Computed values

Crystal  Symmetry  System  Method  Remark  Result
orthorhombic Tb<sub>3</sub>O<sub>2</sub>(SeO<sub>3</sub>)<sub>2</sub>Cl  Pnma, no. 62  -  DFT-r2SCAN  4f levels left out  energy above hull 0.0 meV/atom; density 6.05 g/cm³
hexagonal NbB<sub>2</sub>  -  biaxial ε<sub>∥</sub> = -1.6%, (10-10) plane  PBEsol+SOC  -  lowest optical phonon at the zone centre (negative if imaginary) 439.2 cm⁻¹